First-principles data

Q: What does r²SCAN give for Cu2SbAsTe2 in Pmn21?
A: The formation energy is -0.08 eV/atom.

Q: What does r²SCAN give for CuPt-ordered Ga0.5Al0.5As?
A: The conduction-band effective mass is 0.10 mₑ.

Task: estimate the r²SCAN result for CaAg3Zn8 in P3m1.
Answer: DOS(EF) 0.24 per eV per atom

Task: estimate the r²SCAN result for the (001) surface of La2RhN3 in Immm (ending in half a plane of RhN over La).
Answer: mean in-plane tensile surface stress 2.1 N/m

Task: estimate the DFT-LDA result for ordered Hg0.25Zn0.75Se in I-42m.
Answer: volume 23.0 A^3/atom

Q: What does r2SCAN+U give for CuPt3O6 in Cmmm?
A: The Fermi-level spin polarization is -47 %.

Task: estimate the r2SCAN+rVV10 result for La4OsRhCl2 in P2/m.
Answer: n(Rh 4d) per atom summed over filled states 8.3, DOS-weighted average of E − EF over occupied Rh 4d states -2.53 eV, n(Cl 3p) per atom summed over filled states 5.4 and DOS-weighted average of E − EF over occupied Cl 3p states -6.05 eV

Task: estimate the r²SCAN result for Ho2Pd2Pb in P4/mbm.
Answer: holmium 5d density of states at the Fermi energy per eV per holmium atom 0.71, palladium 4d density of states at the Fermi energy per eV per palladium atom 0.14, lead 6s density of states at the Fermi energy per eV per lead atom 0.029 and lead 6p density of states at the Fermi energy per eV per lead atom 0.43

Task: estimate the MACE-MPA-0 (machine-learned potential) result for LiSmS2 in P4/mmm.
Answer: volume 21.7 A^3/atom

Task: estimate the r²SCAN result for ordered Ta0.6875Nb0.3125 in Pm.
Answer: ωp 7.59 eV, RMS Fermi velocity 5.56 ×10⁵ m/s, bulk resistivity × electron mean free path 5.01 ×10⁻¹⁶ Ω m², ωp,min 7.53 eV, ωp,max 7.66 eV and ρ0λ along the best axis 4.95 ×10⁻¹⁶ Ω m²

Q: What does r²SCAN give for In3Al4P7 in R3m (under uniaxial strain of +2.4% in the [1-100] direction)?
A: The volume is 22.9 A^3/atom.

Task: estimate the HSE result for Mg3Sn3Se4Te2 in C2/m.
Answer: calculated E_gap 0.00 eV

Task: estimate the r²SCAN result for MgIrSi2 in Cmcm.
Answer: EFG tensor eigenvalue Vzz for Mg 3.14 ×10²¹ V/m², (Vxx − Vyy)/Vzz at the Mg site 0.97, magnitude of e²qQ/h at the Mg site 15.1 MHz, max. NQR freq. (Mg) 4.02 MHz, EFG tensor eigenvalue Vzz for Si 3.01 ×10²¹ V/m² and (Vxx − Vyy)/Vzz at the Si site 0.31

Task: estimate the r²SCAN result for Sr4CuTi3O12 in Im-3m.
Answer: n(Cu 3d) per atom summed over filled states 8.8, DOS-weighted average of E − EF over occupied Cu 3d states -4.08 eV, n(Ti 3d) per atom summed over filled states 2.0, DOS-weighted average of E − EF over occupied Ti 3d states -3.31 eV, n(O 2p) per atom summed over filled states 5.0 and DOS-weighted average of E − EF over occupied O 2p states -2.22 eV

Q: What does HSE give for a vanadium substitutional on Ta (site 2 of 2) in Ta4GaGeC2 in P-6m2 (1-in-16 replacement)?
A: The average DOS within approximately ±0.4 eV of the Fermi level is 0.319 states/eV per atom.

Q: What does HSE give for TiMnRu2 in P4/mmm?
A: The lowest optical phonon frequency at Γ (imaginary shown as negative) is 154.3 1/cm.

Q: What does the study of adsorption in HSE06+D4 (starting from r2SCAN's structures) give for the (110) AlTi2O5 surface in Cmcm?
A: The energy of adsorption of hydrogen from D4-corrected HSE06 is 0.17 eV.

Q: What does r²SCAN give for Al2CO in P-4m2 ((001) biaxial strain, ε = +1.5%)?
A: The E(ε) − E(0) is 3.738 meV per atom and the half-trace of the in-plane stress tensor (compression negative) is 3.600 GPa.

Q: What does HSE give for ordered KI0.8Cl0.2 in Immm?
A: The calculated Eg (direct) is 4.98 eV, the calculated E_gap with SO coupling is 4.68 eV and the calculated direct gap Eg,dir with spin-orbit coupling included is 4.68 eV.

Q: What does r²SCAN give for Sc6Ga2Al in P-62m?
A: The scandium 3d density of states at the Fermi energy per eV per scandium atom is 0.64, the gallium 4s density of states at the Fermi energy per eV per gallium atom is 0.009, the gallium 4p density of states at the Fermi energy per eV per gallium atom is 0.14 and the aluminum 3p density of states at the Fermi energy per eV per aluminum atom is 0.17.

Q: What does HSE give for CsCu3O2 in P-3m1?
A: The high-frequency dielectric constant is 3.76, the RI is 1.94, the birefringence is 0.384, the reflectance in the transparent region below the gap is 0.102 and the high-frequency polarizability α∞ is 14.4 Å³ per formula unit.

Q: What does r2SCAN+rVV10 with HSE06 band edges give for a Na2O (111)/Al5C3N (0001) junction?
A: The VBM of Na2O relative to Al5C3N is -1.54 eV and the CBM of Na2O relative to Al5C3N is -0.25 eV.

Q: What does r2SCAN+U give for the (01-1) surface of Cs2Ni(NO3)4 in P-1 (ending in O over O and 2 Cs)?
A: The local magnetic moment of the topmost Ni atoms is 1.68 μB.

Task: estimate the r²SCAN result for BaPdIrSi2 in I-4m2.
Answer: formation energy -0.76 eV/atom